Calculated properties

1. MgSb2F12 (magnesium hexafluoroantimonate) (space group P-1): r2SCAN+rVV10 Sb 5s PDOS per atom integrated over occupied states 0.6, occupied Sb 5s band centre relative to the VBM -6.98 eV, Sb 5p PDOS per atom integrated over occupied states 0.8, occupied Sb 5p band centre relative to the VBM -3.64 eV, F 2p PDOS per atom integrated over occupied states 5.6, occupied F 2p band centre relative to the VBM -1.65 eV
2. Sn4Ge4SeS7 (space group P1): r2SCAN+rVV10 calculated energy gap 1.21 eV
3. Cl3O2Rb7 (space group I4/mmm): hybrid DFT (HSE06) calculated energy gap 1.71 eV
4. Mg3O2S2Zn (space group C2): DFT (LDA) (remark: doubtful) reciprocal of the direction-averaged inverse hole effective mass 0.776 mₑ
5. Na2S3Ti (space group C2/m): DFT (r2SCAN) VB1–VB2 splitting 0.01 eV
6. Ba5Br5Rh (space group C2/m): r2SCAN+rVV10 ΔHf -1.77 eV per atom
7. Sc2Zn3Zr (space group P-3m1): DFT (r2SCAN) Sc 3d PDOS per atom integrated over occupied states 2.1, occupied Sc 3d band center relative to the Fermi level -1.52 eV, Zr 4d PDOS per atom integrated over occupied states 3.6, occupied Zr 4d band center relative to the Fermi level -1.61 eV, Zn 3d PDOS per atom integrated over occupied states 9.9, occupied Zn 3d band center relative to the Fermi level -7.20 eV
8. BaPb2Te3 (space group Immm): r2SCAN shifted to the HSE06 gap+SOC na(589 nm) 4.64, real part of the refractive index for E ∥ b at 589 nm 4.81, index of refraction for c-polarized light (589 nm) 4.97
9. TiRu2Si (space group Fm-3m), (110) surface, 14.7 Å film: DFT-PBEsol electron work function 4.44 eV
10. Mn2Si2Th(112) surface (space group I4/mmm): DFT (r2SCAN) electron work function 4.07 eV
11. B3Os2 (space group P63/mmc): DFT (r2SCAN) volume 9.6 Å^3/atom
12. O4STe (space group Ima2), positive charge carriers (holes): r2SCAN+SOC peak thermoelectric power factor per relaxation time at 300 K 13 ×10¹⁰ W/(m K² s), peak thermoelectric power factor per relaxation time at 600 K 23 ×10¹⁰ W/(m K² s), peak thermoelectric power factor per relaxation time at 900 K 28 ×10¹⁰ W/(m K² s)
13. CsIO8P2 (space group C2/m): DFT (r2SCAN) Cs 5p PDOS per atom integrated over occupied states 6.0, occupied Cs 5p band centre relative to the VBM -5.76 eV, P 3p PDOS per atom integrated over occupied states 1.1, occupied P 3p band centre relative to the VBM -5.34 eV, I 5p PDOS per atom integrated over occupied states 2.1, occupied I 5p band centre relative to the VBM -7.83 eV
14. Ba3In2O4S2 (space group I4/mmm): DFT (r2SCAN) electron effective mass m* 0.26 mₑ
15. PtSb2Y5 (space group Pnma): r2SCAN+rVV10 elastic constant C11 102 GPa, elastic constant C12 54.3 GPa, elastic constant C13 34.3 GPa, elastic constant C22 123 GPa, elastic constant C23 56.5 GPa, elastic constant C33 116 GPa
16. SSe2Zr2 (space group C2/m): DFT (r2SCAN) imaginary part of the dielectric constant due to interband transitions at 0.5 eV 7.2, imaginary part of the dielectric constant due to interband transitions at 0.75 eV 18, imaginary part of the dielectric constant due to interband transitions at 1 eV 22, imaginary part of the dielectric constant due to interband transitions at 1.25 eV 15, imaginary part of the dielectric constant due to interband transitions at 1.5 eV 7.9, imaginary part of the dielectric constant due to interband transitions at 2 eV 4.3